Formula; Symmetry; Method; Remark; Result
W3NbSSe7; P3m1; GFN1-xTB (tight binding); -; cell volume (12 atoms) 219.5 Å³
NaCr8O13; R-3; PBE+U; -; "cell volume (hexagonal axes) 737.2 Å³; number of atoms in the cell 66"
Ac2GaN3; Cmcm; r2SCAN+rVV10; -; "cell volume 396.0 Å³; number of atoms in the cell 24"
xenotime YPO4; I4_1/amd; PBE+D3; -; "cell volume 288.5 Å³; number of atoms in the cell 24"
post-aragonite SrCO3; Pmmn; r2SCAN; -; "cell volume 116.6 Å³; number of atoms in the cell 10"
SnGeSb4Te8; P2/m; revPBE; -; "cell volume (14 atoms) 451.0 Å³; volume per atom 32.21 Å³"
Mn2IrCo2PdGa2; Pmmm; PBEsol; -; "cell volume 101.7 Å³; number of formula units Z 1"
SiIn; I-4m2; PBE; -; cell volume (Z = 2) 85.95 Å³
ordered Ge0.25Sn0.75; Cmme; HSE06; -; "cell volume 541.1 Å³; number of atoms in the cell 16"
LaOs2; P63/mmc; rev-vdW-DF2; -; "cell volume (12 atoms) 228.8 Å³; volume per atom 19.07 Å³"
Cr3Ir13; Amm2; r2SCAN; doubtful; cell volume (32 atoms) 446.5 Å³
MgO; P6_3/m; PBEsol; -; "cell volume (Z = 6) 171.7 Å³; volume per atom 14.31 Å³"
WVSiGe3; C2; r2SCAN; -; "cell volume 174.5 Å³; number of formula units Z 2; volume per atom 14.54 Å³"
Y2GeI2; P-3m1; r2SCAN+rVV10; -; "cell volume 163.0 Å³; number of formula units Z 1"
BaCaAl8; C2/m; PET-OMAD-S (machine-learned potential); doubtful; "cell volume 437.4 Å³; number of formula units Z 2"
AuAsS; Pnma; MACE-MPA-0 (machine-learned potential); doubtful: it relaxed to a cell whose proportions differ from the given one's by over 8%; cell volume (12 atoms) 291.4 Å³
BaCu3O4; Cmmm; LDA; -; "cell volume 230.3 Å³; number of atoms in the cell 16"
TlLaW2O8; C2/m; r2SCAN; -; cell volume (Z = 4) 704.2 Å³
GeCuPF; P4/mmm; PET-MAD-S 1.6 (machine-learned potential); -; "cell volume 59.48 Å³; number of atoms in the cell 4"
In3GaTe2Se2; F222; LDA; -; cell volume (32 atoms) 868.5 Å³
chalcopyrite CuGaS2; I-42d; vdW-DF-cx; -; "cell volume 296.6 Å³; number of formula units Z 4"
Nb4Co3Ni3Cu2; Pm; r2SCAN; -; "cell volume (Z = 1) 153.1 Å³; volume per atom 12.76 Å³"
Cd6Se3Te2S; Cm; PBEsol; -; cell volume (24 atoms) 707.5 Å³
Janus PtSSe; P3m1; PBE+D3(BJ); -; "cell volume 55.13 Å³; number of atoms in the cell 3"